Crystal	Space group	System	Functional	Remark	Relative energy (reference: run with ferromagnetic initial moments) [meV per Co atom]
PbCoS₂	P4/nmm	spins alternating (110) planes	AM05	doubtful: it includes the strain energy of another functional's geometry	-17.84